{"formula": "Be4IrIn", "sg": "F-43m", "xc": "r²SCAN", "remark": "doubtful: the gap is so narrow that the bands may be inverted", "electron effective mass [m_e]": 2.46}
{"formula": "RbAlO2 (rubidium aluminate)", "sg": "#122", "xc": "r2SCAN+D3(BJ)", "electron effective mass [m_e]": 0.39}
{"formula": "CsAmNb2O7", "sg": "#26", "xc": "r²SCAN", "electron effective mass [m_e]": 7.20}
{"formula": "NaNbTe2", "sg": "P-6m2", "xc": "TASK", "electron effective mass [m_e]": 0.62}
{"formula": "K2AcPuSe4", "sg": "P2/m", "xc": "r2SCAN+rVV10", "electron effective mass [m_e]": 8.00}
{"formula": "NaLaSe2", "sg": "#164", "xc": "r²SCAN", "remark": "doubtful", "electron effective mass [m_e]": 1.04}
{"formula": "Al3O3(PO4)", "sg": "R3m", "xc": "r²SCAN", "electron effective mass [m_e]": 0.44}
{"formula": "Ag3In(AsO4)2", "sg": "C2/m", "xc": "r²SCAN", "electron effective mass [m_e]": 0.31}
{"formula": "ilmenite-type ZnGeO3", "sg": "R-3", "xc": "r²SCAN", "electron effective mass [m_e]": 0.26}
{"formula": "MgGeI4", "sg": "#12", "xc": "r2SCAN+rVV10", "electron effective mass [m_e]": 0.42}
{"formula": "Cs2Ni3Te4", "sg": "#69", "xc": "r2SCAN+rVV10", "electron effective mass [m_e]": 0.91}
{"formula": "SrAc2S2H4", "sg": "#139", "xc": "SOGGA", "electron effective mass [m_e]": 0.75}
{"formula": "CsRbLi2Br4", "sg": "Imm2", "case": "+1.2% shear strain between [100] and [010]", "xc": "optPBE-vdW", "electron effective mass [m_e]": 0.38}
{"formula": "BaPuO4", "sg": "#57", "xc": "r²SCAN", "electron effective mass [m_e]": 5.70}
{"formula": "Rb2TaSBr5", "sg": "I4mm", "xc": "r2SCAN+rVV10", "electron effective mass [m_e]": 1.40}
{"formula": "KP4N7", "sg": "#62", "xc": "r²SCAN", "electron effective mass [m_e]": 0.87}
{"formula": "Mg3MoN4", "sg": "#12", "xc": "r²SCAN", "electron effective mass [m_e]": 1.80}
{"formula": "BiSbO4 (bismuth antimonate)", "sg": "#63", "xc": "r²SCAN", "electron effective mass [m_e]": 0.76}
{"formula": "La2O2(O2)", "sg": "#12", "xc": "r²SCAN", "electron effective mass [m_e]": 0.91}
{"formula": "V2SiO5", "sg": "Fddd", "xc": "r2SCAN+U", "electron effective mass [m_e]": 16.00}
{"formula": "GeSi4C5", "sg": "Imm2", "xc": "GFN1-xTB (tight binding)", "electron effective mass [m_e]": 0.40}
{"formula": "AgHF2 (silver bifluoride)", "sg": "#194", "xc": "PBEsol", "electron effective mass [m_e]": 0.55}
{"formula": "C20H12MnN2O4", "sg": "#15", "xc": "r2SCAN+rVV10", "electron effective mass [m_e]": 6.70}
{"formula": "CaB4O6F2", "sg": "#2", "xc": "r²SCAN", "electron effective mass [m_e]": 0.66}
{"formula": "KSmIn2I6", "sg": "R3", "xc": "r2SCAN+rVV10", "electron effective mass [m_e]": 2.60}
{"formula": "K2(H6TeO6)(NO3)2·2H2O", "sg": "#14", "xc": "r²SCAN", "electron effective mass [m_e]": 2.10}
{"formula": "Pb3O4 (red lead)", "sg": "#55", "case": "(001) in-plane biaxial strain of +1%", "xc": "PBEsol", "electron effective mass [m_e]": 0.56}
{"formula": "CsRbBi", "sg": "R3m", "xc": "r2SCAN+rVV10", "electron effective mass [m_e]": 0.33}
{"formula": "kovdorskite (Mg2(PO4)(OH)·3H2O)", "xc": "r²SCAN", "electron effective mass [m_e]": 0.49}
{"formula": "K3Y2NpS6", "sg": "#12", "xc": "r2SCAN+rVV10", "electron effective mass [m_e]": 0.61}
{"formula": "CuMg14ZnO16", "sg": "#123", "xc": "r²SCAN", "electron effective mass [m_e]": 4.10}
{"formula": "CuPdSbSe3", "sg": "P212121", "xc": "r²SCAN", "electron effective mass [m_e]": 0.48}